We ran HSE06 + SOC on electrons in NbBa2Li3N4 (#15) and found that its thermoelectric power at 300 K and a carrier density of 1e+18 cm⁻³ is -670 μV/K and its thermoelectric power at 300 K and a carrier density of 1e+19 cm⁻³ is -472 μV/K.
When In6TeO12 (R-3) is calculated with r²SCAN, the effective mass of holes in the a–b plane is 9.3 m_0 and the c-axis hole mass m_h,c is 8.0 m_0.
We ran HSE on H vacancy in Sr2MgH6 (P-3m1) and found that its (0/+1) donor level above the valence band is 2.58 eV, its (0/+1) donor level below the conduction band is 1.14 eV, its (−1/0) acceptor level above the valence band is 3.13 eV and its (−1/0) acceptor level below the conduction band is 0.59 eV.
We ran HSE on the (10-11) surface of SrRu2O6 (P-31m) (ending in 2 O over Ru, from the bulk band edges) and found that its surface ionization energy is 7.13 eV.